[r²SCAN] Zn₂As₂O₇ in C2/m, No. 12: per-atom electron population of the occupied Zn(3d) states = 9.9, Zn 3d-band center vs. VBM (occupied states) = -4.06 eV, per-atom electron population of the occupied As(4s) states = 0.5, As 4s-band center vs. VBM (occupied states) = -9.19 eV, per-atom electron population of the occupied As(4p) states = 1.2, As 4p-band center vs. VBM (occupied states) = -5.34 eV
[PBEsol+DMFT] Ni₉Zn₂Sb in P4/mmm, No. 123: largest local d moment surviving at long times in the paramagnet = 0.288 Bohr magnetons, maximum equal-time d-shell moment = 1.010 Bohr magnetons